First-principles data

r2SCAN meta-GGA gives Ag₃TcI₂F₆ (space group #2) a distance to the convex hull of 0.0 meV per atom, a cohesive energy Ec of 3.39 eV atom⁻¹, a DOS at EF of 0.51 per eV per atom, a bare Sommerfeld coefficient of 14.4 mJ/(mol K²), a density ρ of 5.60 g/cm3 and a formation energy E_f calculated with spin–orbit coupling (SOC) of -1.499 eV atom⁻¹.

r2SCAN+rVV10 gives ordered AgSn₀.₅Si₀.₅Te₂ (space group #42) a constant-volume heat capacity at 50 K of 53.2 J/(mol K), a constant-volume heat capacity at 100 K of 77.2 J/(mol K), a constant-volume heat capacity at 200 K of 91.6 J/(mol K), a constant-volume heat capacity at 298 K of 95.6 J/(mol K), a constant-volume heat capacity at 600 K of 98.8 J/(mol K) and a constant-volume heat capacity at 1000 K of 99.2 J/(mol K).

r2SCAN meta-GGA predicts that Y₂RuPd₃Si₄ (space group #115) has a distance to the convex hull of 5 meV per atom, a cohesive energy Ec of 5.52 eV atom⁻¹, a DOS at EF of 0.37 per eV per atom, a bare Sommerfeld coefficient of 8.8 mJ/(mol K²) and a density ρ of 7.06 g/cm3.

r2SCAN meta-GGA gives beta-V₃S a distance to the convex hull of 32 meV per atom, a cohesive energy Ec of 4.87 eV atom⁻¹, a DOS at EF of 0.63 per eV per atom, a bare Sommerfeld coefficient of 5.92 mJ/(mol K²) and a density ρ of 6.17 g/cm3.

r2SCAN meta-GGA gives Ni3Sn with Ag on 9 of 18 Ni sites and Al on 2 of 6 Sn sites (remark: it fails the test of stability) a volume change on formation from the elements of -7.37 %, a heat of formation (ΔH_form) of -0.0339 eV/atom and a decomposition energy (compound minus competing phases) of 0.20 eV/atom.

r2SCAN meta-GGA predicts that Y2Mg3Ag2 (space group C2/m) has a distance to the convex hull of 55 meV per atom, a cohesive energy Ec of 2.93 eV atom⁻¹, a DOS at EF of 0.69 per eV per atom, a bare Sommerfeld coefficient of 11.41 mJ/(mol K²) and a density ρ of 4.64 g/cm3.

r2SCAN meta-GGA gives ZrRhPd (space group #65) a distance to the convex hull of 27 meV per atom, a cohesive energy Ec of 5.91 eV atom⁻¹, a DOS at EF of 0.26 per eV per atom, a bare Sommerfeld coefficient of 1.86 mJ/(mol K²) and a density ρ of 10.19 g/cm3.

r2SCAN meta-GGA predicts that Ca₂GeO₄ (space group #14) has a constant-volume heat capacity at 50 K of 20.3 J/(mol K), a constant-volume heat capacity at 100 K of 60.9 J/(mol K), a constant-volume heat capacity at 200 K of 111.3 J/(mol K), a constant-volume heat capacity at 298 K of 135.8 J/(mol K), a constant-volume heat capacity at 600 K of 162.4 J/(mol K) and a constant-volume heat capacity at 1000 K of 170.1 J/(mol K).

r2SCAN meta-GGA gives La2Pt3Ge4Si (space group P-4m2) a distance to the convex hull of 74 meV per atom, a cohesive energy Ec of 5.40 eV atom⁻¹, a DOS at EF of 0.35 per eV per atom, a bare Sommerfeld coefficient of 8.3 mJ/(mol K²), a density ρ of 10.06 g/cm3 and a formation energy E_f calculated with spin–orbit coupling (SOC) of -0.881 eV atom⁻¹.

r2SCAN meta-GGA gives YbHf₂Ir₃ (space group #123) a distance to the convex hull of 20 meV per atom, a cohesive energy Ec of 6.96 eV atom⁻¹, a DOS at EF of 0.84 per eV per atom, a bare Sommerfeld coefficient of 11.88 mJ/(mol K²), a density ρ of 16.84 g/cm3 and a formation energy E_f calculated with spin–orbit coupling (SOC) of -0.950 eV atom⁻¹.

r2SCAN+rVV10 gives GaOCl (space group #59) a constant-volume heat capacity at 50 K of 11.1 J/(mol K), a constant-volume heat capacity at 100 K of 29.7 J/(mol K), a constant-volume heat capacity at 200 K of 51.9 J/(mol K), a constant-volume heat capacity at 298 K of 61.8 J/(mol K), a constant-volume heat capacity at 600 K of 70.8 J/(mol K) and a constant-volume heat capacity at 1000 K of 73.2 J/(mol K).

r2SCAN meta-GGA predicts that Ca₆MgIn₃ (space group #11) has a distance to the convex hull of 52 meV per atom, a cohesive energy Ec of 2.52 eV atom⁻¹, a DOS at EF of 0.41 per eV per atom, a bare Sommerfeld coefficient of 9.6 mJ/(mol K²) and a density ρ of 3.31 g/cm3.